Simulation summary

| Formula | Symmetry | Case | Method | Remark | Result |
|---|---|---|---|---|---|
| La₂Ir₃CuGa₄ | P-4m2, No. 115 | - | HSEsol | - | cell volume per atom 18.4 Å³/atom |
| rock-salt BaTe | Fm-3m | Te vacancy | DD-RSH-CAM | further charges may be stable | transition level ε(2+/+) measured from the VBM 1.58 eV; transition level ε(2+/+) measured down from the CBM 1.17 eV; transition level ε(+/0) measured from the VBM 2.56 eV; transition level ε(+/0) measured down from the CBM 0.20 eV |
| Ce₂Ru₂Pb | Cmmm, No. 65 | - | r2SCAN | - | lightness in the CIE L*a*b* color space 81; redness (a*) 2; colour coordinate b* 2; metric chroma C*_ab 3 |
| TiPdB | Cmcm | - | r2SCAN | - | intraband plasma frequency 4.91 eV; root-mean-square Fermi velocity 5.01 ×10⁵ m/s; ρ_0λ product 11.5 ×10⁻¹⁶ Ω m²; minimum plasma frequency 2.12 eV; ω_p,max 5.92 eV; resistivity–mean free path product along the best axis 7.78 ×10⁻¹⁶ Ω m² |